Compound  Symmetry  Case  Functional  Result
Cs2HgO2(110) grown on La2SiO5(10-1)  -  -  r2SCAN+rVV10  work of separation W_sep 0.645 J/m^2; minimum interfacial distance 2.29 Å; interfacial dipole shift -1.27 eV
zinc-blende ZnO  -  CB electrons  r2SCAN + SOC  thermoelectric power at 900 K and a carrier density of 1e+18 cm⁻³ -427 uV/K; thermoelectric power at 900 K and a carrier density of 1e+19 cm⁻³ -238 uV/K; thermoelectric power at 900 K and a carrier density of 1e+20 cm⁻³ -91 uV/K
RbBaHgBi  F-43m, no. 216  -  HSE06  theoretical Eg 1.03 eV
PdPtBi4  P21/c, no. 14  -  r2SCAN+rVV10  interband part of Im ε(ω) at a photon energy of 0.5 eV 77; interband part of Im ε(ω) at a photon energy of 0.75 eV 55; interband part of Im ε(ω) at a photon energy of 1 eV 62; interband part of Im ε(ω) at a photon energy of 1.25 eV 52; interband part of Im ε(ω) at a photon energy of 1.5 eV 41; interband part of Im ε(ω) at a photon energy of 2 eV 32
Y4Pd2Zn  R-3m, no. 166  -  r²SCAN  unscreened plasma energy of the conduction electrons 3.38 eV; lowest volume plasmon energy Ep 11.39 eV; plasmonic quality factor −ε1/ε2 at 633 nm 0.52; solar absorptivity of the opaque material 40 %; luminous transmittance T_lum for a 10 nm thin film 48 %; spectral width of the hyperbolic regime 0.00 eV
InP/In0.9375Ga0.0625As0.125P0.875 heterostructure, coherently strained to (001)-oriented InP  -  -  HSE06 + SOC  conduction band lineup (In0.9375Ga0.0625As0.125P0.875 measured from InP) -0.054 eV; valence band lineup (InP measured from In0.9375Ga0.0625As0.125P0.875) -0.085 eV; theoretical band gap Eg of InP 1.384 eV; theoretical band gap Eg of In0.9375Ga0.0625As0.125P0.875 1.246 eV
V6IrPt  Pm-3, no. 200  -  r²SCAN  V-3d N(EF) per eV per V atom 1.10; Ir-5d N(EF) per eV per Ir atom 0.31; Pt-5d N(EF) per eV per Pt atom 0.47
ZrNiGa  P-62m  -  r²SCAN  4d-projected electron count per Zr site in the occupied bands 3.1; mean energy of the filled zirconium 4d states measured from the Fermi level -2.47 eV; 3d-projected electron count per Ni site in the occupied bands 8.8; mean energy of the filled nickel 3d states measured from the Fermi level -2.38 eV; 4s-projected electron count per Ga site in the occupied bands 1.1; mean energy of the filled gallium 4s states measured from the Fermi level -7.05 eV